DFT results

Compound & Symmetry & Case & Theory & Remark & Result \\
\hline
Mn2Co21B6 & Fm-3m, no. 225 & temperature: 300 K & r²SCAN & metallic, and in good metals electrons carry most of the heat; the lattice part leaves out scattering by electrons, so may be too high & phonon thermal conductivity 5.7 W/(m K); lattice thermal conductivity κl in the absence of isotopic disorder 5.7 W/(m K); lattice contribution to the thermal conductivity with 100 nm grains 4.2 W/(m K); lattice thermal diffusivity (D_lat) 1.6 mm²/s; heat capacity at constant volume (Cv) 3.64 MJ/(m³ K); heat-capacity-weighted mean anharmonic linewidth relative to frequency (%) 1.2 \\
BeCdSi2As4 & I-4, no. 82 & temperature: 300 K & r²SCAN & - & κL,a 18 W/(m K); LTC along the b-axis 18 W/(m K); κph ∥ c 14 W/(m K) \\
Bi2MnRuO8 & Cmmm & at 600 K & r²SCAN+U & metallic, and in good metals electrons carry most of the heat; the lattice part leaves out scattering by electrons, so may be too high & κL,a 4.3 W/(m K); LTC along the b-axis 3.1 W/(m K); κph ∥ c 4.4 W/(m K) \\
RbLiSe & P4/nmm, no. 129 & temperature: 300 K & r²SCAN+rVV10 & - & κL,a 2.8 W/(m K); LTC along the b-axis 2.8 W/(m K); κph ∥ c 1.4 W/(m K) \\
SnO2 & Pbcn, no. 60 & temperature: 600 K & r²SCAN & - & phonon thermal conductivity 9.1 W/(m K); lattice thermal conductivity κl in the absence of isotopic disorder 9.3 W/(m K); lattice contribution to the thermal conductivity with 100 nm grains 6.2 W/(m K); lattice thermal diffusivity (D_lat) 2.9 mm²/s; heat capacity at constant volume (Cv) 3.16 MJ/(m³ K); heat-capacity-weighted mean anharmonic linewidth relative to frequency (%) 1.7 \\
Zn3Mn9O16 & P-4m2, no. 115 & temperature: 300 K & r²SCAN+U & - & phonon thermal conductivity 16 W/(m K); lattice thermal conductivity κl in the absence of isotopic disorder 16 W/(m K); lattice contribution to the thermal conductivity with 100 nm grains 8.2 W/(m K); lattice thermal diffusivity (D_lat) 5.4 mm²/s; heat capacity at constant volume (Cv) 2.90 MJ/(m³ K); heat-capacity-weighted mean anharmonic linewidth relative to frequency (%) 1.5 \\
Na2CaVO(PO4)2 & Pnma, no. 62 & temperature: 300 K & r²SCAN+U & - & phonon thermal conductivity 2.4 W/(m K); lattice thermal conductivity κl in the absence of isotopic disorder 2.4 W/(m K); lattice contribution to the thermal conductivity with 100 nm grains 2.1 W/(m K); lattice thermal diffusivity (D_lat) 0.97 mm²/s; heat capacity at constant volume (Cv) 2.48 MJ/(m³ K); heat-capacity-weighted mean anharmonic linewidth relative to frequency (%) 2.5 \\
delafossite AgRhO2 & R-3m, no. 166 & temperature: 600 K & r²SCAN & - & phonon thermal conductivity 25 W/(m K); lattice thermal conductivity κl in the absence of isotopic disorder 25 W/(m K); lattice contribution to the thermal conductivity with 100 nm grains 18 W/(m K); lattice thermal diffusivity (D_lat) 8.3 mm²/s; heat capacity at constant volume (Cv) 3.02 MJ/(m³ K); heat-capacity-weighted mean anharmonic linewidth relative to frequency (%) 2.2 \\
cubic Cu3N & - & temperature: 300 K & r²SCAN & - & phonon thermal conductivity 9.6 W/(m K); lattice thermal conductivity κl in the absence of isotopic disorder 9.8 W/(m K); lattice contribution to the thermal conductivity with 100 nm grains 7.8 W/(m K); lattice thermal diffusivity (D_lat) 3.8 mm²/s; heat capacity at constant volume (Cv) 2.56 MJ/(m³ K); heat-capacity-weighted mean anharmonic linewidth relative to frequency (%) 1.4 \\
Li3AuS2 & Ibam & at 300 K & r²SCAN & - & phonon thermal conductivity 3.2 W/(m K); lattice thermal conductivity κl in the absence of isotopic disorder 3.2 W/(m K); lattice contribution to the thermal conductivity with 100 nm grains 2.0 W/(m K); lattice thermal diffusivity (D_lat) 1.5 mm²/s; heat capacity at constant volume (Cv) 2.14 MJ/(m³ K); heat-capacity-weighted mean anharmonic linewidth relative to frequency (%) 3.5 \\
ordered Sr0.5Ca0.5Te & P4/mmm, no. 123 & temperature: 600 K & r²SCAN+rVV10 & - & κL,a 3.5 W/(m K); LTC along the b-axis 3.5 W/(m K); κph ∥ c 3.4 W/(m K) \\
CsGd2Ag3Se5 & Cmcm, no. 63 & temperature: 300 K & r²SCAN+rVV10 & - & κL,a 1.3 W/(m K); LTC along the b-axis 0.72 W/(m K); κph ∥ c 0.94 W/(m K) \\